Within HSE, CsRbSrSe2O8 [R3m] is found to have a density of 4.301 g cm⁻³, an average nearest-neighbour interatomic distance of 1.892 Å, a lattice constant a of 5.874 Å, a lattice parameter c of 22.94 Å, an average nearest-neighbor distance around Rb (CN = 10) of 3.140 Å and an average nearest-neighbor distance around Cs (CN = 10) of 3.150 Å.

Within r²SCAN, VB [Pnma] (remark: metallic, and in good metals electrons carry most of the heat) is found to have a Wiedemann–Franz electronic thermal conductivity at 300 K of 63 W/(m·K), a Pugh's ratio B/G of 1.14, a P-wave velocity VP of 10.4 km s⁻¹, a vt of 6.64 km s⁻¹, an average speed of sound of 7.30 km s⁻¹, a T_Debye of 1045 K and a glass limit of κ_lat of 3.1 W/(m·K).

Within MACE-MPA-0 (machine-learned potential), Mn3SiC [I4/mcm] is found to have a Voigt–Reuss–Hill shear modulus of 72.98 GPa, an aggregate Young's modulus Y (VRH) of 192.6 GPa, an elastic stiffness c11 of 344.4 GPa, an elastic stiffness c12 of 105.9 GPa, an elastic stiffness c13 of 99.80 GPa and an elastic stiffness c33 of 305.7 GPa.

A missing Cd atom (V(Cd)) in Cd4SeS3 [Pmn21] (site 2a: 0 0.16 0) was studied in r²SCAN+rVV10 with HSE06 band edges (remark: further charges may be stable), where its zero-phonon line (ZPL) for electron capture at q = -1 equals 0.96 eV, its Franck-Condon shift dFC for capture of an electron by a center of charge -1 equals 0.48 eV, its average phonon energy for electron capture in charge state -1 equals 16 meV, its Huang–Rhys factor S (lower bound, electron capture, q = -1) equals 29.8, its classical ΔEb for nonradiative electron capture at charge -1 equals 0.12 eV and its peak photon energy emitted if electron capture by the -1 charge state is radiative equals 0.49 eV.